Simulation summary

Q: What does r2SCAN give for Al$_{2}$Zn$_{2}$FeMn$_{3}$ [Fmmm, orthorhombic]?
A: The unit cell volume (Z = 4) is 426.1 Å³.

Q: What does r2SCANh give for Re$_{2}$P [Pnma, orthorhombic]?
A: The unit cell volume (Z = 4) is 162.1 Å³.

Task: estimate the MS2 result for WNbO$_{4}$ [I$\bar{4}$m2, tetragonal].
Answer: unit cell volume (Z = 2) 135.9 Å³

Q: What does SevenNet-0 (machine-learned potential) give for Rb2CdF2Cl2 [I4/mmm]?
A: The cell volume is 352.9 Å³ and the number of formula units Z is 2.

Q: What does r2SCAN+rVV10 give for Na$_{3}$BF$_{6}$ [Fm$\bar{3}$m, cubic]?
A: The unit cell volume (Z = 4) is 414.4 Å³.

Task: estimate the optB88-vdW result for YC [Cmcm].
Answer: unit cell volume 128.4 Å³, number of atoms in the cell 8 and volume per atom 16.04 Å³

Q: What does r2SCAN+D4 give for ordered GaTe$_{0.25}$Se$_{0.75}$ [P3m1, trigonal]?
A: The cell volume V is 209.1 Å³ and the number of atoms in the cell is 8.

Q: What does r2SCAN give for LaAg3Zn2 [P6/mmm]?
A: The cell volume V is 119.8 Å³ and the number of atoms in the cell is 6.

Q: What does r2SCAN+rVV10 give for AsSeI [P3m1]?
A: The unit cell volume is 85.80 Å³, the number of atoms in the cell is 3 and the volume per atom is 28.60 Å³.

Task: estimate the r2SCAN result for tetragonal BeCdSn<sub>2</sub>P<sub>4</sub> [I-4].
Answer: unit cell volume 360.8 Å³ and number of formula units Z 2

Task: estimate the MACE-MPA-0 (machine-learned potential) result for Nb$_{2}$LiNaO$_{6}$ [R3, rhombohedral].
Answer: volume of the unit cell (hexagonal axes) 359.7 Å³ and number of formula units Z 3

Q: What does r2SCAN give for Tc$_{2}$Tb [P6$_{3}$/mmc, hexagonal]?
A: The cell volume V (12 atoms) is 220.0 Å³.

Task: estimate the PBEsol result for Mn3Al2Ge [Cmmm].
Answer: cell volume V 151.6 Å³, number of atoms in the cell 12 and volume per atom 12.63 Å³

Q: What does PET-MAD-S 1.6 (machine-learned potential) give for K$_{9}$Te$_{3}$HF$_{2}$ [P$\bar{3}$m1, trigonal]?
A: The volume of the unit cell (Z = 1) is 436.2 Å³.

Q: What does r2SCAN give for zirconium oxide [Pbca, orthorhombic]?
A: The volume of the conventional unit cell (24 atoms) is 320.4 Å³.

Task: estimate the r2SCAN result for ordered Mg$_{0.4}$Cd$_{0.6}$O [Imm2, orthorhombic].
Answer: unit cell volume (20 atoms) 288.3 Å³

Q: What does PBEsol give for Zr$_{2}$PbMgS$_{6}$ [Pmm2, orthorhombic]?
A: The unit-cell volume is 270.8 Å³, the number of atoms in the cell is 10 and the volume per atom is 27.08 Å³.

Q: What does r2SCAN give for CdHg3ZnTe5 [R3m]?
A: The unit-cell volume (hexagonal axes, 30 atoms) is 1021 Å³ and the volume per atom is 34.05 Å³.

Q: What does r2SCAN give for ilmenite-type NaNbO3 [R-3]?
A: The conventional cell volume (hexagonal axes, Z = 6) is 384.1 Å³.

Q: What does PBEsol give for FeV2S4 [C2/m]?
A: The cell volume V (14 atoms) is 191.2 Å³ and the volume per atom is 13.66 Å³.

Q: What does r2SCAN give for Al$_{3}$NAs$_{2}$ [I$\bar{4}$m2, tetragonal]?
A: The cell volume V (Z = 2) is 212.6 Å³ and the volume per atom is 17.71 Å³.

Task: estimate the MACE-MPA-0 (machine-learned potential) result for BiAg$_{3}$Se$_{4}$ [C2/m, monoclinic].
Answer: volume of the conventional unit cell 380.8 Å³ and number of atoms in the cell 16

Q: What does r2SCAN give for ZnCo$_{4}$Ta$_{3}$ [Im$\bar{3}$m, cubic]?
A: The volume of the conventional unit cell is 220.5 Å³ and the number of atoms in the cell is 16.

Q: What does r2SCAN+rVV10 give for Ta$_{2}$SbSe$_{2}$ [R3m, rhombohedral]?
A: The unit cell volume (hexagonal axes) is 321.9 Å³ and the number of atoms in the cell is 15.

Q: What does MACE-MPA-0 (machine-learned potential) give for hafnium germanate [Cmmm, orthorhombic]?
A: The volume of the conventional unit cell is 134.3 Å³ and the number of atoms in the cell is 12.

Q: What does PBE give for Ni$_{8}$Ta$_{6}$Be$_{15}$ [Fm$\bar{3}$m, cubic]?
A: The unit-cell volume is 1217 Å³, the number of atoms in the cell is 116 and the volume per atom is 10.49 Å³.

Task: estimate the r2SCAN result for calcium orthoplumbate [Pbam, orthorhombic].
Answer: cell volume 194.7 Å³ and number of formula units Z 2

Q: What does MACE-MPA-0 (machine-learned potential) give for HfZrPbBaO$_{6}$ [Pmmm, orthorhombic]?
A: The unit cell volume (10 atoms) is 149.0 Å³.

Task: estimate the PET-MAD-S 1.6 (machine-learned potential) result for PtBaSb [P$\bar{6}$m2, hexagonal].
Answer: unit cell volume (3 atoms) 89.28 Å³ and volume per atom 29.76 Å³

Q: What does r2SCAN give for Ti$_{5}$WC$_{3}$N$_{3}$ [P4mm, tetragonal]?
A: The cell volume V is 118.2 Å³ and the number of formula units Z is 1.

Q: What does PBEsol give for Os$_{2}$Mn$_{2}$V$_{3}$Ta [I4mm, tetragonal]?
A: The volume of the conventional unit cell is 208.9 Å³, the number of formula units Z is 2 and the volume per atom is 13.05 Å³.

Q: What does LAK give for MgSc2Zr [P4mm]?
A: The unit cell volume (Z = 1) is 98.34 Å³.